| Compound | Symmetry | Theory | Result |
|---|---|---|---|
| AlGa₃PAs₃ | P3m1 | GFN1-xTB (tight binding) | unit-cell volume 184.0 Å³; number of atoms in the cell 8; volume per atom 23.00 Å³ |
| V₂MgCuO₆ | P-1 | r2SCAN+U | volume of the unit cell 219.6 Å³; number of formula units Z 2 |
| Mg2ScAu | F-43m | AM05+SOC | unit cell volume 301.1 Å³; number of atoms in the cell 16 |
| TiNbGe2Si2 | F222 | r2SCAN+SOC | unit cell volume 362.9 Å³; number of formula units Z 4 |